Calculated properties

| formula | symmetry | theory | remark | result |
|---|---|---|---|---|
| BaBi2O4 | C2/m | HSE06+D3(BJ) | - | volume of the conventional unit cell 510.8 Å³; number of atoms in the cell 28 |
| Cd3MgSe4 | Cmmm, orthorhombic | PET-OMat-S (machine-learned potential) | - | cell volume V 369.9 Å³; number of formula units Z 2 |
| Mo2SbS2 | P21/m, monoclinic | GGA-PBE | - | cell volume V 193.7 Å³; number of atoms in the cell 10 |
| hexagonal Ge2Sb2Te5 | - | rev-vdW-DF2 | - | unit cell volume (Z = 1) 270.8 Å³ |
| MoNi5 | P-62m, hexagonal | SevenNet-l3i5 (machine-learned potential) | - | cell volume V 69.02 Å³; number of formula units Z 1; volume per atom 11.50 Å³ |
| IrCoAl2 | P4/mmm, tetragonal | MACE-MPA-0 (machine-learned potential) | - | volume of the unit cell 50.76 Å³; number of formula units Z 1; volume per atom 12.69 Å³ |
| Ca3RuFe2O9 | P-3m1, trigonal | r²SCAN | - | unit cell volume 165.8 Å³; number of atoms in the cell 15 |
| Zn3Ni2Mn4O12 | C2/c | r2SCAN+U | - | unit cell volume (Z = 4) 869.4 Å³ |
| Ba2Mn3As3F | P4/nmm, tetragonal | r2SCAN+rVV10 | - | cell volume V (36 atoms) 802.4 Å³ |
| ZrNbN2 | Amm2, orthorhombic | GGA-PBEsol | - | unit cell volume 88.32 Å³; number of atoms in the cell 8 |
| Pd3Pt5Se8 | P-4 | HSE | - | volume of the conventional unit cell (16 atoms) 315.0 Å³ |
| ordered NpBr0.5Cl2.5 | Pm, monoclinic | r2SCAN+U | - | unit-cell volume 214.2 Å³; number of atoms in the cell 8 |
| HgZn4S5 | R3m, rhombohedral | GGA-PBE | - | cell volume V (hexagonal axes) 642.7 Å³; number of formula units Z 3; volume per atom 21.42 Å³ |
| Al | Fm-3m | PET-OMat-S (machine-learned potential) | - | cell volume 65.70 Å³; number of atoms in the cell 4 |
| DyMn6Sn6 | P6/mmm, hexagonal | r²SCAN | - | unit cell volume 250.8 Å³; number of formula units Z 1 |
| CsK2TeH | P4/mmm, tetragonal | r²SCAN | - | cell volume V (Z = 1) 174.4 Å³ |
| Nb3Rh | Pm-3n | GGA-PBEsol | - | volume of the conventional unit cell (Z = 2) 133.1 Å³ |
| CaGe2B6 | R3m, rhombohedral | r²SCAN | - | unit-cell volume (hexagonal axes) 362.3 Å³; number of formula units Z 3; volume per atom 13.42 Å³ |
| Cr2Ir2CoNi | Pm, monoclinic | GGA-PBEsol | - | volume of the unit cell 70.77 Å³; number of formula units Z 1 |
| Mo3Pt | P2/m | GGA-PBEsol | - | cell volume V (Z = 1) 60.97 Å³ |
| TaIr3Al2 | P4/mmm, tetragonal | GGA-PBEsol | - | unit cell volume 84.51 Å³; number of atoms in the cell 6; volume per atom 14.08 Å³ |
| Ta3WMo2 | P4/mmm, tetragonal | optB88-vdW | - | conventional cell volume (Z = 1) 101.0 Å³ |
| Cr3Al4 | I4/mmm, tetragonal | r²SCAN | - | cell volume 193.5 Å³; number of atoms in the cell 14; volume per atom 13.82 Å³ |
| GaN | I432 | r²SCAN | - | unit cell volume 831.8 Å³; number of formula units Z 24 |
| CaS3 | Aea2 | r2SCAN+rVV10 | - | cell volume V 350.6 Å³; number of formula units Z 4; volume per atom 21.91 Å³ |
| MgZn3O4 | Amm2, orthorhombic | GGA-PBEsol | - | cell volume V 189.5 Å³; number of formula units Z 2 |
| LiIr | Fd-3m | GGA-PBE | - | volume of the conventional unit cell (16 atoms) 211.0 Å³ |
| Cs3Bi2Cl9 | P321, trigonal | PET-OMAD-S+D3(BJ) (machine-learned potential) | doubtful | unit cell volume 433.7 Å³; number of formula units Z 1; volume per atom 30.98 Å³ |
| KBa3LaIn4Bi5 | Pc, monoclinic | r2SCAN+rVV10 | - | volume of the unit cell 980.8 Å³; number of formula units Z 2 |
| Heusler TiCu2In | Fm-3m, cubic | PBEsol+SOC | - | cell volume V 234.4 Å³; number of atoms in the cell 16 |
| In4BAs2PSb2 | Cm, monoclinic | GGA-PBEsol | - | unit cell volume (20 atoms) 527.5 Å³ |
| vacancy-ordered double perovskite Cs2TeI6 | - | r2SCANh | - | unit cell volume (Z = 4) 1674 Å³; volume per atom 46.49 Å³ |